Calculated properties

At the r2SCAN+rVV10 level, PtBa₂Se (R3̄m) shows a vibrational free energy at 50 K of 14 meV/atom, a vibrational free energy at 100 K of 4 meV/atom, a vibrational free energy at 200 K of -30 meV/atom, a vibrational free energy at 298 K of -76 meV/atom, a vibrational free energy at 600 K of -262 meV/atom and a vibrational free energy at 1000 K of -569 meV/atom.
According to r²SCAN, MnMoY₂Si₂C (Cm) has an elastic constant C11 of 234 GPa, an elastic constant C12 of 81.3 GPa, an elastic constant C13 of 56.1 GPa, an elastic constant C22 of 160 GPa, an elastic constant C23 of 92.6 GPa and an elastic constant C33 of 203 GPa.
At the PBEsol level, CaGe2S3 (I4/mmm) shows a heat of formation of -0.89 eV per atom.
According to r²SCAN, NiC2N4H2 (Pnnm) has a constant-volume specific heat capacity at 298 K of 0.892 J/g·K.
According to r2SCAN+U+rVV10, CuRbCl₃ (C2/c) has a magnitude of e²qQ/h at the Cu site of 84.3 MHz and a Cu NQR frequency ν_NQR (highest line) of 42.8 MHz.
According to r²SCAN, the (010) surface of InSbS4 (Imma) (ending in half a plane of SbS2 over S) has a Δz of surface Sb (positive away from the slab center) of 0.29 Å.
According to rVV10, the V_Se⁰ defect (site 8 of 9) in TaHf₄SSe₉ (P1) (pure-element reservoirs, 30-atom supercell) has a defect formation enthalpy ΔHf of 2.56 eV.
According to r2SCAN+rVV10, the (20-1) surface of Ag2In2TeS3 (C2) has a γ_surf of 0.48 J m⁻².
According to r²SCAN, Ca5Au2N4 (P4/ncc) has a magnetic moment of 0.00 μ_B/atom.
At the r²SCAN level, Ra₂PoO₄ (I4/mmm) shows a heat of formation of -2.11 eV per atom.
According to r²SCAN, ordered In₀.₆Al₀.₄P (I4̄m2) has a volume of 23.5 Å³ per atom.
According to r²SCAN, Zr₄HfMg (P2₁/m) has a magnitude of e²qQ/h at the Hf site of 706 MHz and a Hf NQR frequency ν_NQR (highest line) of 141 MHz.
According to r2SCAN+rVV10, a Ni₃P (110) [I4̄]/MgO (100) [Fm3̄m] junction has a smallest cross-interface atomic separation of 2.17 Å and an interface dipole potential step ΔV of 2.26 eV.
At the r²SCAN level, IrCoY (Imma) shows a magnitude of the Co spin magnetic moment with spin-orbit coupling of 1.84 μB, a magnitude of the Ir spin magnetic moment with spin-orbit coupling of 0.27 μB and a total spin magnetization with SOC of 1.75 μB per formula unit.
According to r2SCAN+rVV10, Ca4MgN (Cmcm) has a plasma energy of 2.39 eV, a vF,rms of 3.90 ×10⁵ m/s, an interconnect figure of merit ρλ of 36.6 ×10⁻¹⁶ Ω m², a minimum plasma energy ħω_p of 1.92 eV, a ħω_p (max) of 3.12 eV and a ρλ product along the best axis of 22.7 ×10⁻¹⁶ Ω m².
At the HSE06 level, Cs3InSe3 (C2/m) shows a calculated energy band gap of 3.00 eV.
According to r²SCAN, Ag₃SCl (P2₁) has an energy above the convex hull of 15 meV/atom, a cohesive energy of 2.90 eV per atom and a volumetric mass density of 5.99 g/cm3.
At the r²SCAN level, Sn₂PtMg (P2₁/m) shows an energy width ΔE of the hyperbolic window of 0.00 eV and an average interband ε₂ between 800 and 2500 nm of 42.
At the LDA level, SrAg2Te2 (I4/mmm) shows an effective mass of electrons of 0.08 m₀.
According to r2SCAN+rVV10, CsCuNpS3 (Cmcm) has an effective density of states in the valence band at room temperature of 1.8e+20 cm⁻³, a spacing between the uppermost valence band and the next one of like spin of 0.05 eV and a separation of the valence-band edges of the two spin channels of 0.25 eV.
According to r²SCAN, Cd₂RuC₆N₆ (P3̄1m) has an electronic part of the relative permittivity (εel) of 3.64, an ionic dielectric constant of 3.15, a n of 1.91, a birefringence δ of 0.139, a normal-incidence reflectance below the band gap of 0.098 and an electronic contribution to the polarizability of 25.9 Å³ per formula unit.
At the r2SCAN+U level, Y3NiAlO7 (P63) shows a bulk modulus K of 110 GPa.
According to r²SCAN, a dilute Sn solute in Cu24Al7Sn (Imm2) has a dopant solution energy of 0.51 eV, a dopant solution energy at the solubility limit of 0.51 eV, a dopant relaxation volume of 8.1 Å3 and a binding energy of the impurity-vacancy pair of 0.29 eV.
According to r2SCAN+rVV10 shifted to the HSE06 gap, C24H22Mn3N28 (C2) has a principal refractive index at 589 nm (axis close to the bc-plane normal) of 1.67, a n (E ∥ b, λ = 589 nm) of 2.21 and a refractive index at 589 nm at 7° to the c axis of 2.26.